First-principles data

Q: What does r2SCAN+rVV10 give for Sr5SnSe6 [C2/m]?
A: The C44 is 39.9 GPa, the C55 is 39.9 GPa, the C66 is 30.0 GPa, the C15 is -13.8 GPa, the C25 is 13.7 GPa and the C35 is 0.0 GPa.